Calculated properties

Crystal, Space group, Theory, Result
Ni₇Ca₃B₂, #166, DFT (r2SCAN), elastic constant C11 200 GPa; elastic constant C12 72.3 GPa; elastic constant C13 65.3 GPa; elastic constant C33 224 GPa; elastic constant C44 49.5 GPa; elastic constant C14 6.9 GPa
In₅PtPd₄, #123, DFT (r2SCAN), elastic constant C11 156 GPa; elastic constant C12 131 GPa; elastic constant C13 129 GPa; elastic constant C33 159 GPa; elastic constant C44 55.4 GPa; elastic constant C66 55.2 GPa